Computed values

We ran MS2 on TiNb₆In (Pm3̄, #200) and found that its density of states within about 0.2 eV of the Fermi level is 1.233 states/eV per atom.
We ran r2SCAN+rVV10 on S (R3̄, #148) (at a pressure of 1.5 GPa) (remark: doubtful) and found that its mean electron mass is 0.77 electron masses.
We ran r²SCAN on SrB₂O₄ (P2₁/c, #14) and found that its electron density of states mass is 0.95 m_e, its effective density of conduction states at 300 K is 2.3e+19 per cm³, its distance to the next conduction band is 0.04 eV, its hole mass is 8.4 m_e, its hole density of states mass is 12 m_e and its effective density of valence states at 300 K is 1.1e+21 per cm³.
We ran HSE06 on O at the P position in HgIn₄P₄S (R3m, #160) (3a (0, 0, 0.05)) and found that its transition level above valence band (+1/0) is 1.17 eV and its transition level below conduction band (+1/0) is 0.00 eV.
When Pd3In (Pm-3m) (+1.5% biaxial strain in the (111) plane) is calculated with MACE-MPA-0 (machine-learned potential), the energy relative to the unstrained cell is 4.734 meV/atom and the mean in-plane stress, positive in tension is 2.910 GPa.
We ran r2SCAN + spin-orbit coupling on CaP₇ (P2₁/c, #14) (remark: The undoped crystal's own electrons and holes change the coefficient by 10 μV/K or more up to 10¹⁸ per cm³ at 900 K, and the second set's often at heavier doping and lower temperature too. Those values hang on the gap, and on giving electrons and holes the same relaxation time. r2SCAN usually makes a gap too narrow. HSE06 gives these bands a gap of 1.62 eV) and found that its undoped conductivity over relaxation time (best conducting, 600 K) is 8.8e-05 ×10¹⁸ per Ω m s, its undoped conductivity over relaxation time (best conducting, 900 K) is 0.0069 ×10¹⁸ per Ω m s, its undoped conductivity over relaxation time (second, 600 K) is 8.3e-05 ×10¹⁸ per Ω m s, its undoped conductivity over relaxation time (second, 900 K) is 0.0068 ×10¹⁸ per Ω m s, its undoped conductivity over relaxation time (third, 600 K) is 4.8e-05 ×10¹⁸ per Ω m s and its undoped conductivity over relaxation time (third, 900 K) is 0.0038 ×10¹⁸ per Ω m s.
We ran r²SCAN on Zr₂Rh₄Pd₂B (I4/mmm, #139) and found that its states at the Fermi level per eV per atom of its element (Zr 4d) is 0.12, its states at the Fermi level per eV per atom of its element (Rh 4d) is 0.71, its states at the Fermi level per eV per atom of its element (Pd 4d) is 0.44 and its states at the Fermi level per eV per atom of its element (B 2p) is 0.077.
When CsYTe₂ (P6₃/mmc, #194) is calculated with AK13, the hole mass (harmonic mean over directions) is 0.662 m_e.